Computed values

AgGa [R-3m] by DFT-PBE => unit-cell volume (hexagonal axes, Z = 3) 106.6 Å³, volume per atom 17.77 Å³